* Ca3PCl3 [Pm-3m]: r²SCAN cell volume V 183.9 Å³, number of formula units Z 1
* Cs3MnO4 [Pnma]: r2SCAN+U volume of the conventional unit cell 729.9 Å³, number of formula units Z 4, volume per atom 22.81 Å³